Simulation summary

Crystal; Space group; Theory; Remark; Result
Co₃N; P6₃22, No. 182; r²SCAN; other calculations of this phase find no net moment; total spin moment per formula unit 3.72 μB
double perovskite Ca₂MgTeO₆; -; HSE06; -; net magnetic moment 0.00 μB/formula unit
CaSnWO6; P312; r²SCAN; -; magnetic moment 0.00 μB per formula unit
NaCu3Cr2F12; Cmmm; PBE+U; another spin order may be lower; total magnetic moment 4.00 μB/formula unit
HgCd₄S₅; R3m, No. 160; r²SCAN+rVV10; -; total spin moment per formula unit 0.00 μB
KMnVF₆; P312, No. 149; LDA+U; another spin order may be lower; magnetic moment per formula unit 7.00 μB
FeZn; P4/nmm, No. 129; r²SCAN; -; total magnetic moment 0.00 μB/formula unit
La4InSb2; I-42d; r²SCAN+rVV10; the magnetic order is undecided; total spin moment 0.60 μB per formula unit
BiFe₂SbO₈; P2, No. 3; r²SCAN+U; -; net moment per formula unit 0.00 μB
Fe2B2O5; P-1; vdW-DF-cx; in its own antiferromagnetic order; total magnetic moment per formula unit 0.00 μB
NiAgCu5; R3m; r²SCAN+rVV10; -; total magnetic moment 0.34 μB/formula unit
Al₂₃Ge₆RuO₄₈; Pm, No. 6; r²SCAN; the magnetic order is undecided; total magnetic moment per formula unit 5.00 Bohr magnetons
Y₃SbO₆; R3̄, No. 148; HSEsol; -; net magnetic moment 0.00 μB per formula unit
WAs₂Te₂; P3m1, No. 156; r²SCAN+rVV10; -; total spin moment 0.00 μB/formula unit
Sn₃Sb₂Te₂; R3̄m, No. 166; r²SCAN; -; total magnetic moment per formula unit 0.00 μB
HfTiV₂Se₈; C2/m, No. 12; rVV10; another spin order may be lower; total magnetic moment per formula unit 2.28 μB
BaFeRhSi₉; C2/c, No. 15; PBE; -; magnetic moment 0.00 μB/formula unit
K₂NaBF₆; Fm3̄m, No. 225; HSE06; -; total spin moment 0.00 μB/formula unit
BaCr₂(P₂O₇)₂; P1̄, No. 2; r²SCAN+U; -; total spin moment per formula unit 0.00 μB
LiPtPb; F4̄3m, No. 216; r²SCAN+rVV10; -; magnetic moment 0.00 μB/formula unit
La₂MnZnAs₂O₂; P4̄m2, No. 115; BLYP; -; magnetic moment 0.00 μB/formula unit
Pt₂Cd₂In₃; Cmc2₁, No. 36; r²SCAN; -; total magnetic moment 0.00 μB/formula unit
DyRuAsO; P4/nmm; PBEsol; another spin order may be lower; magnetic moment 4.90 μB per formula unit
LaSbOSe₂; P4̄2m, No. 111; r²SCAN; -; total magnetic moment per formula unit 0.00 Bohr magnetons